r²SCAN+D4 predicts that NbTe5 (No. 11) (remark: the magnetic order is undecided) has a magnetic moment of 0.26 μB/formula unit. r2SCAN predicts that CoS (No. 131) has a magnetic moment of 0.00 μB/formula unit. r²SCANh predicts that KAgReBr3Cl3 (No. 1) (remark: another spin order may be lower) has a magnetic moment of 3.00 μB/formula unit. r2SCAN gives Zr2BeP2 (P63/mmc) a magnetic moment of 0.00 μB/formula unit. PBEsol gives ZrTiMoO6 (No. 1) (remark: another spin order may be lower) a magnetic moment of 1.94 μB/formula unit. r2SCAN predicts that Rb2PaO4 (No. 139) has a magnetic moment of 1.00 μB/formula unit. r2SCAN gives BiBeSiBO6 (No. 29) a magnetic moment of 0.00 μB/formula unit. r2SCAN gives Li3Mg6TiTaO12 (No. 22) a magnetic moment of 0.00 μB/formula unit. optB88-vdW predicts that Y3TiCo8 (R3m) has a magnetic moment of 0.00 μB/formula unit. r²SCAN+rVV10 gives CsCuSe3 (No. 15) a magnetic moment of 0.00 μB/formula unit. PBEsol gives RhPtP (No. 216) a magnetic moment of 0.00 μB/formula unit. r2SCAN gives RbGdO2 (R-3m) a magnetic moment of 0.00 μB/formula unit. r²SCAN+rVV10 gives Na2BeH4 (No. 11) a magnetic moment of 0.00 μB/formula unit. r²SCAN+U predicts that NiNb2O6 (P-1) (remark: the magnetic order is undecided) has a magnetic moment of 2.00 μB/formula unit. PBEsol gives Fe12AlGa3 (No. 44) (remark: another spin order may be lower) a magnetic moment of 25.52 μB/formula unit. PBE gives Sr3NiIrO6 (No. 167) a magnetic moment of 1.21 μB/formula unit. r²SCAN+rVV10 predicts that RbAu (Pm-3m) has a magnetic moment of 0.00 μB/formula unit. HSE06 predicts that MgIn2S4 (No. 227) has a magnetic moment of 0.00 μB/formula unit. r2SCAN gives NaCeS2 (No. 166) a magnetic moment of 1.0 μB/formula unit. r2SCAN predicts that Ni7PtSi8 (No. 2) has a magnetic moment of 0.00 μB/formula unit. PBE predicts that calcite-type FeCO3 (remark: other calculations of this phase find no net moment) has a magnetic moment of 4.0 μB/formula unit. HSE06 predicts that In2Se2S (P61) has a magnetic moment of 0.00 μB/formula unit. PBE predicts that Sc2OSe (No. 123) has a magnetic moment of 0.00 μB/formula unit. r2SCAN gives Yb4Ir7As6 (No. 229) (remark: the magnetic order is undecided) a magnetic moment of 1.5 μB/formula unit. r²SCAN+rVV10 predicts that CuMgCdInSe4 (No. 7) has a magnetic moment of 0.00 μB/formula unit. r2SCAN gives Sc4MgZn5 (No. 123) a magnetic moment of 0.00 μB/formula unit. r²SCAN+U gives Fe2GeO5 (No. 2) a magnetic moment of 0.00 μB/formula unit. PBEsol gives L10 CoPt (P4/mmm) a magnetic moment of 2.19 μB/formula unit. r2SCAN gives MnGaCr4S8 (F-43m) a magnetic moment of 7.62 μB/formula unit. r2SCAN gives Ti3MnFe4Co4Si4 (No. 225) a magnetic moment of 7.00 μB/formula unit. HISS gives Hf2CrN3 (No. 71) (remark: another spin order may be lower) a magnetic moment of 3.45 μB/formula unit. r2SCAN gives 1T-LiTiS2 (remark: the magnetic order is undecided) a magnetic moment of 0.89 μB/formula unit.